According to DFT-r2SCAN, Lu5Ru2O12 (C2/m, #12) has a modulus of elasticity in shear of 84.8 GPa, a Young's modulus of 220 GPa, a Poisson's ratio (μ) of 0.30, a calculated density of 8.98 g/cm3, an incompressibility K of 183 GPa and a universal elastic anisotropy (A_U) of 0.39.

According to DFT-r2SCAN, full-Heusler ScCo2Sn has a modulus of elasticity in shear of 87.3 GPa, a Young's modulus of 213 GPa, a Poisson's ratio (μ) of 0.22, a calculated density of 7.78 g/cm3, an incompressibility K of 127 GPa and a universal elastic anisotropy (A_U) of 0.13.

At the r2SCAN+rVV10 level, BiNF (R3m, #160) shows a modulus of elasticity in shear of 45 GPa and a Young's modulus of 120 GPa.

According to DFT-r2SCAN, Mn3Ir7Si6 (R-3m, #166) has a modulus of elasticity in shear of 81 GPa and a Young's modulus of 214 GPa.

According to DFT-r2SCAN, YRh4Ga6 (P-6m2, #187) has a modulus of elasticity in shear of 35.1 GPa, a Young's modulus of 97.6 GPa, a Poisson's ratio (μ) of 0.39, a calculated density of 8.60 g/cm3, an incompressibility K of 148 GPa and a universal elastic anisotropy (A_U) of 0.13.

According to DFT-r2SCAN, Hf3Pt4 (R-3, #148) has a modulus of elasticity in shear of 40.2 GPa, a Young's modulus of 113 GPa, a Poisson's ratio (μ) of 0.41, a calculated density of 17.6 g/cm3, an incompressibility K of 202 GPa and a universal elastic anisotropy (A_U) of 0.90.

According to DFT-r2SCAN, Ca2Zn5Si3 (P4mm) has a modulus of elasticity in shear of 50.9 GPa, a Young's modulus of 125 GPa, a Poisson's ratio (μ) of 0.22, a calculated density of 4.57 g/cm3, an incompressibility K of 75.4 GPa and a universal elastic anisotropy (A_U) of 0.15.

According to DFT-r2SCAN, Ta3W6Mo (P4/mmm, #123) has a modulus of elasticity in shear of 123 GPa and a Young's modulus of 322 GPa.

At the DFT-r2SCAN level, Mg2RhBi (P4/mmm, #123) shows a modulus of elasticity in shear of 17.6 GPa, a Young's modulus of 48.1 GPa, a Poisson's ratio (μ) of 0.37, a calculated density of 7.32 g/cm3, an incompressibility K of 53.5 GPa and a universal elastic anisotropy (A_U) of 4.1.

According to DFT-r2SCAN, Ba3Si6O9N4 (P3, #143) has a modulus of elasticity in shear of 57.3 GPa, a Young's modulus of 143 GPa, a Poisson's ratio (μ) of 0.25, a calculated density of 4.18 g/cm3, an incompressibility K of 90.2 GPa and a universal elastic anisotropy (A_U) of 0.68.

At the DFT-r2SCAN level, Mg3ReH7 (P63/mmc, #194) shows a modulus of elasticity in shear of 49.8 GPa, a Young's modulus of 120 GPa, a Poisson's ratio (μ) of 0.20, a calculated density of 4.16 g/cm3, an incompressibility K of 66.1 GPa and a universal elastic anisotropy (A_U) of 0.19.

At the DFT-r2SCAN level, Li4GeO4 (Cmcm) shows a modulus of elasticity in shear of 54 GPa and a Young's modulus of 135 GPa.

At the DFT-r2SCAN level, Ti4Co3Pd (R-3m, #166) shows a modulus of elasticity in shear of 62.4 GPa, a Young's modulus of 165 GPa, a Poisson's ratio (μ) of 0.32, a calculated density of 7.01 g/cm3, an incompressibility K of 157 GPa and a universal elastic anisotropy (A_U) of 0.47.

According to DFT-r2SCAN, TiVO4 (C2/m, #12) has a modulus of elasticity in shear of 99 GPa and a Young's modulus of 250 GPa.

At the DFT-r2SCAN level, V5Ge3 (P63/mcm) shows a modulus of elasticity in shear of 89 GPa and a Young's modulus of 216 GPa.

According to DFT-r2SCAN, full-Heusler Co2ZrSn has a modulus of elasticity in shear of 87.4 GPa, a Young's modulus of 222 GPa, a Poisson's ratio (μ) of 0.27, a calculated density of 8.87 g/cm3, an incompressibility K of 162 GPa and a universal elastic anisotropy (A_U) of 0.18. Experiment gives it a density of 8.99 g/cm³ (AlCu2Mn type, X-ray density).

According to DFT-r2SCAN, Nb2CS MAX phase has a modulus of elasticity in shear of 98.1 GPa, a Young's modulus of 252 GPa, a Poisson's ratio (μ) of 0.29, a calculated density of 6.91 g/cm3, an incompressibility K of 195 GPa and a universal elastic anisotropy (A_U) of 0.23.

At the r2SCAN+rVV10 level, InOF (P21/m) shows a modulus of elasticity in shear of 47.3 GPa and a Young's modulus of 127 GPa.

At the DFT-r2SCAN level, Rh16Pt7Ge (Cm, #8) shows a modulus of elasticity in shear of 121 GPa and a Young's modulus of 317 GPa.

At the DFT-r2SCAN level, V4AlC3 MAX phase shows a modulus of elasticity in shear of 178 GPa, a Young's modulus of 425 GPa, a Poisson's ratio (μ) of 0.19, a calculated density of 5.33 g/cm3, an incompressibility K of 232 GPa and a universal elastic anisotropy (A_U) of 0.02. When it is measured, the density is 5.16 g/cm³ (theoretical density from lattice parameters).

According to DFT-r2SCAN, HfNiPtZn (I-4m2, #119) has a modulus of elasticity in shear of 52.9 GPa, a Young's modulus of 145 GPa, a Poisson's ratio (μ) of 0.37, a calculated density of 13.9 g/cm3, an incompressibility K of 182 GPa and a universal elastic anisotropy (A_U) of 2.9.

At the r2SCAN+rVV10 level, SnS2 (Pnma) shows a modulus of elasticity in shear of 24 GPa and a Young's modulus of 61 GPa.

At the DFT-r2SCAN level, MnNi4Zn5 (P4/mmm, #123) shows a modulus of elasticity in shear of 57.6 GPa, a Young's modulus of 152 GPa, a Poisson's ratio (μ) of 0.32, a calculated density of 8.46 g/cm3, an incompressibility K of 139 GPa and a universal elastic anisotropy (A_U) of 4.4.

According to DFT-r2SCAN, LaGaGe (P3m1, #156) has a modulus of elasticity in shear of 50 GPa and a Young's modulus of 121 GPa.

At the DFT-r2SCAN level, indium tellurate (In2TeO6) (P42/mnm, #136) shows a modulus of elasticity in shear of 79 GPa and a Young's modulus of 208 GPa.

At the DFT-r2SCAN level, tin(IV) pyrophosphate (SnP2O7) (P21/c, #14) shows a modulus of elasticity in shear of 40.0 GPa, a Young's modulus of 93.0 GPa, a Poisson's ratio (μ) of 0.16, a calculated density of 3.57 g/cm3, an incompressibility K of 42.5 GPa and a universal elastic anisotropy (A_U) of 1.1.

At the DFT-r2SCAN level, monoclinic bismuth titanate shows a modulus of elasticity in shear of 53.5 GPa, a Young's modulus of 132 GPa, a Poisson's ratio (μ) of 0.24, a calculated density of 7.94 g/cm3, an incompressibility K of 82.8 GPa and a universal elastic anisotropy (A_U) of 0.69. When Bi4Ti3O12 (phase not stated) is measured, the density is 7.85 g/cm³ (298 K, orthorhombic crystals).

According to DFT-r2SCAN, Ba4SrSn5O15 (P4/mmm, #123) has a modulus of elasticity in shear of 102 GPa, a Young's modulus of 253 GPa, a Poisson's ratio (μ) of 0.24, a calculated density of 7.00 g/cm3, an incompressibility K of 160 GPa and a universal elastic anisotropy (A_U) of 0.00.

According to DFT-r2SCAN, Fe3Ni (Cmmm, #65) has a modulus of elasticity in shear of 52.5 GPa, a Young's modulus of 144 GPa, a Poisson's ratio (μ) of 0.37, a calculated density of 8.18 g/cm3, an incompressibility K of 178 GPa and a universal elastic anisotropy (A_U) of 12.

At the DFT-r2SCAN level, Sc2HfIr3 (P4/mmm, #123) shows a modulus of elasticity in shear of 81.4 GPa, a Young's modulus of 212 GPa, a Poisson's ratio (μ) of 0.30, a calculated density of 13.8 g/cm3, an incompressibility K of 181 GPa and a universal elastic anisotropy (A_U) of 0.12.

According to DFT-r2SCAN, BeCo2S4 (Fd-3m, #227) has a modulus of elasticity in shear of 77 GPa and a Young's modulus of 191 GPa.

At the DFT-r2SCAN level, zircon-type scandium arsenate shows a modulus of elasticity in shear of 77 GPa and a Young's modulus of 199 GPa.